formula  symmetry  theory  result
Na2CuFeO4  P2/m  r2SCAN+U  me* (DOS) 5.9 mₑ; Nc at 300 K 3.6e+20 per cm³; ΔE to next CB (same spin) 0.52 eV; effective hole mass 2.3 mₑ; DOS effective mass m*_DOS (holes) 4.2 mₑ; effective density of states for holes at T = 300 K 2.1e+20 per cm³
TlBi2NiO6  R3  r2SCAN+U  me* (DOS) 1.3 mₑ; Nc at 300 K 3.6e+19 per cm³; ΔE to next CB (same spin) 2.03 eV; opposite-spin CB edge relative to the overall CB minimum 1.89 eV; effective hole mass 4.9 mₑ; DOS effective mass m*_DOS (holes) 9.5 mₑ
triclinic Sr(AsF6)F  P-1, #2  r2SCAN  me* (DOS) 1.0 mₑ; Nc at 300 K 2.5e+19 per cm³; ΔE to next CB 0.72 eV; effective hole mass 3.2 mₑ; DOS effective mass m*_DOS (holes) 11 mₑ; effective density of states for holes at T = 300 K 8.7e+20 per cm³
RaSiN2  Cmce  r2SCAN  me* (DOS) 0.31 mₑ; Nc at 300 K 4.4e+18 per cm³; ΔE to next CB 0.54 eV; effective hole mass 1.6 mₑ; DOS effective mass m*_DOS (holes) 4.8 mₑ; effective density of states for holes at T = 300 K 2.6e+20 per cm³